First-principles data

Nb3CrAl2B2 in P3m1, on the lattice of Nb3CrAl2C2 by DFT (PBEsol) => C33 306.0 GPa, C44 155.3 GPa, Poisson's ratio (Hill) 0.249, speed of sound (longitudinal, polycrystalline) 7.591 km s⁻¹, shear sound speed (polycrystalline) 4.387 km s⁻¹, Debye temperature Θ_D from the average sound velocity 609.3 K
tetragonal ScMnRhSi2 (scandium manganese rhodium silicide) in I-4m2 by r2SCAN meta-GGA => Sc 3d partial density of states at the Fermi level per eV per Sc atom 0.49, Mn 3d partial density of states at the Fermi level per eV per Mn atom 0.39, Rh 4d partial density of states at the Fermi level per eV per Rh atom 0.32, Si 3p partial density of states at the Fermi level per eV per Si atom 0.16
orthorhombic C4H2F2N2O3 in P2_12_12_1 by r²SCAN+rVV10 => energy above the hull (EAH) 155 meV/atom, cohesive energy (E_coh) 5.12 eV/atom, volumetric mass density 2.04 g/cm3
triclinic Ca2Bi10O17 (calcium bismuth oxide) in P1 by r²SCAN+rVV10 => layer thickness between outermost atomic planes 7.07 Å, basal spacing of the crystal 9.47 Å, closest interlayer contact distance 3.09 Å
tetragonal Zr11Sb18 (zirconium antimonide) in I-42d by r2SCAN meta-GGA => unscreened plasma energy of the conduction electrons 2.42 eV, minimum unscreened ħω_p over polarizations 0.90 eV, first (lowest) plasmon energy 16.83 eV, solar absorptance at zero transmittance 47 %, visible light transmittance of a 10 nm film 22 %, spectral width of the hyperbolic regime 0.00 eV
hexagonal intermetallic MnCo5 in P-62m by r2SCAN meta-GGA => Fermi-level density of states 0.71 per eV per atom
tetragonal Pd7SbP2 in I4/mmm by r2SCAN meta-GGA => Fermi-level density of states 0.48 per eV per atom
orthorhombic Ge13O in Pmma, temperature: 300 by Boltzmann equation in PET-MAD, on a structure that the potential relaxed and DFT didn't => off-diagonal share of the lattice thermal conductivity at 300 K in an MLIP-based BTE calculation 1.87 %, four-phonon scattering rate normalized to the total rate for heat-carrying phonons at 300 K (BTE with MLP force constants) 10.0 %, κ-weighted median phonon MFP (MLIP, BTE, 300 K) 175.1 nm, lattice thermal conductivity along the a axis at 300 K from the Boltzmann transport equation with a machine learning interatomic potential 28.46 W/m·K, lattice contribution to the thermal conductivity along b at 300 K (Boltzmann transport, ML interatomic potential) 16.54 W/m·K, lattice thermal conductivity along the c axis at 300 K (BTE, MLIP) 19.61 W/m·K
tetragonal Sr2CaGe2 (strontium calcium germanide) in P4/mbm by r2SCAN meta-GGA => Sr 4d partial density of states at the Fermi level per eV per Sr atom 0.53, Ca 3d partial density of states at the Fermi level per eV per Ca atom 0.47, Ge 4s partial density of states at the Fermi level per eV per Ge atom 0.005, Ge 4p partial density of states at the Fermi level per eV per Ge atom 0.72
tetragonal ordered In0.2Al0.8N in I-4m2, temperature: 300 by Boltzmann equation in the hybrid HSE06 => average lattice thermal conductivity at 300 K (HSE06) 101.0 W/m·K, lowest principal lattice thermal conductivity (LTC) at 300 K from an HSE06 phonon BTE calculation 42.25 W/m·K, lattice thermal conductivity anisotropy ratio κ_max/κ_min at 300 K (BTE, HSE06) 3.09, mean ratio of phonon linewidth to phonon frequency at 300 K from the Boltzmann equation with HSE06 force constants 0.20 %, coherence (tunnelling) conductivity normalised to total κ_L at 300 K (HSE06 + BTE) 0.00 %
monoclinic Ca3Al2As4 (calcium aluminum arsenide) in C2/c, Al-on-As antisite (AlAs), Wyckoff site 8f, x = 0.11, y = 0.33, z = 0.48 by DD-RSH-CAM => E(+2/+1) - E_VBM 0.21 eV, E_CBM - E(+2/+1) 1.66 eV, E(+1/0) - E_VBM 0.56 eV, E_CBM - E(+1/0) 1.31 eV, E(0/-1) - E_VBM 0.65 eV, E_CBM - E(0/-1) 1.21 eV
V2Co in I4/mcm by PET-OMat-S (machine-learned potential) => lowest zone-centre optic mode frequency (negative when imaginary) 159.3 1/cm
tetragonal intermetallic Y5ZnAl4 in P4/mmm by r2SCAN meta-GGA => Im ε_inter at ħω = 3 eV 16, Im ε_inter at ħω = 5 eV 4.2
MgO(100) (Fm-3m)/Ge2Sb2Te5(0001) (P-3m1) stack by r²SCAN+rVV10 => work of separation 0.32 J/m^2, shortest nearest-neighbour distance across the interface 3.39 Å, interface dipole potential -0.06 eV
monoclinic Zn3Li2P2H2 in P2_1 by r2SCAN meta-GGA => volumetric mass density 3.39 g/cm3, decomposition energy (negative if stable) 42 meV/atom, cohesive energy (E_coh) 2.51 eV/atom
polar orthorhombic HfO2 in Pca2_1, vacancy–F complex (VHf–FO) by PBE0 (remark: the host may rearrange around F_O–v_Hf(0); F_O–v_Hf can rearrange into a lower defect; the host may rearrange around v_Hf(-1); v_Hf can rearrange into a lower defect) => E_bind (F_{O}^{+1} + Vac_{Hf}^{-1} -> (F_{O}-Vac_{Hf})^{0}, positive if bound) 1.04 eV
orthorhombic SrCaAuSi3 (strontium calcium gold silicide) in Fmmm by r2SCAN meta-GGA => C_abs/V of a small sphere in water (400–700 nm) 9.7 μm²/μm³, C_abs/V of a small sphere in water (700–1350 nm) 6.4 μm²/μm³
trigonal Sr3Al2MoO9 (strontium aluminum molybdenum oxide) in P-3m1, at T = 300 K by r2SCAN meta-GGA => median phonon MFP for thermal transport 17 nm, median group velocity of heat-carrying phonons 3.8 km s⁻¹, median τ_ph (heat carriers) 5.6 ps
Fm-3m HfC(100) on P63/mmc BN(0001) by r²SCAN+rVV10 (remark: this method failed a lab check: work of separation) => work of separation 0.425 J/m^2
cubic intermetallic PdAuSn in F-43m by AM05 => volume per atom 20.4 Å^3/atom
orthorhombic intermetallic NbTa2W3 in Amm2 by r2SCAN meta-GGA => volumetric mass density 16.58 g/cm3, mean nearest-neighbor separation 2.753 Å, cell parameter a 3.207 Å, unit-cell parameter b 4.592 Å, unit-cell parameter c 13.68 Å, mean bond length between the Nb site and its 14 nearest neighbours 2.994 Å
orthorhombic Li8Sb2Te in Immm by r2SCAN meta-GGA => heat of formation -0.84 eV/atom
trigonal VCaTeO6 in P-31c by r²SCAN+DMFT at 600 K => minimum of the magnetic-ion character at the VBM and at the CBM (DMFT, 0 if gapless or if the gap is set by a wide band) 80 %
monoclinic CdCu2GeSeS3 in Cm, at T = 300 K by r2SCAN meta-GGA => phonon frequency below which 50% of the heat is carried for a grain size of 100 nm 40 1/cm, phonon frequency below which 90% of the heat is carried for a grain size of 100 nm 82 1/cm